Simulation summary

According to DFT (r2SCAN), Gd5Pb3 intermetallic in #193 has a DOS at the Fermi level of 0.30 per eV per atom.
At the r2SCAN shifted to the HSE06 gap level, ZnSiAsP in I212121 shows a long-wavelength refractive index of 3.11, an ε_inf of 9.67, a real part of the complex refractive index at 589 nm of 3.47, a long-wavelength birefringence of 0.024, an optical anisotropy Δn (589 nm) of 0.056 and an energy at which direct absorption first reaches 1 per micrometre of 2.74 eV.
According to r2SCAN+rVV10, the Cr(110)/X2 oxyorthosilicate-structured Y2SiO5(−111) interface (remark: this method failed a lab check: a work of adhesion's change between two substrates) has a separation work of 1.61 J m⁻², a work of adhesion (capped at twice the metal surface energy) of 1.61 J m⁻² and a Young's contact angle of 119 degrees.
At the OFR2 level, ReWTe4 (rhenium tungsten telluride) in #164 shows a density of states within about 0.4 eV of the Fermi energy of 0.411 states/eV per atom, a spin polarisation of the electronic states near the Fermi level of 26.67 % and a maximum site-projected spin moment of 0.817 μ_B.
At the WC level, RbIF in #139 shows a volume per atom of 28.8 Å^3/atom.
According to r2SCAN and HSE06, BaIrTeO6 in #149 has a max. polar LO freq. of 684 cm-1.
According to SCAN, Pd3Ga intermetallic in #221 has a density of states within about 0.2 eV of the Fermi energy of 0.858 states/eV per atom and a mean Fermi speed of 3.405 10⁵ m/s.
At the r2SCAN + spin-orbit coupling level, proustite (Ag3AsS3) shows an intrinsic S at 900 K of 7 μV/K.
According to DFT (r2SCAN), La2CuN2F2 in #139 has a largest phonon frequency in the Brillouin zone of 534 cm-1, a centroid of the phonon DOS of 239 cm-1, an equivalent Debye temperature for the first phonon frequency moment of 458 K, a widest gap in the phonon density of states of 0 cm-1, a ZPE of 44.4 meV per atom and a c_v at 298 K of 0.377 kJ/(kg K).
According to hybrid DFT (HSE06), a (010) slab of VMo4 intermetallic in #12 (4.4 Å slab) has a workfunction of 4.53 eV.
According to DFT (r2SCAN), Y7AuS5 (yttrium gold sulfide) in #63 has a calculated band gap including spin-orbit coupling of 0.00 eV.
According to r2SCAN+rVV10, MgZr4Rh5 intermetallic in #123 has a volume per atom of 17.0 Å^3/atom.